{"compound": "Sc6SiGe2Se3", "space_group": "C2/m, no. 12", "method": "LAK", "remark": "doubtful: it includes the strain energy of another functional's geometry", "mixing energy relative to Sc2GeSe and Sc2SiSe in the R-3m structure [meV/atom]": -0.424}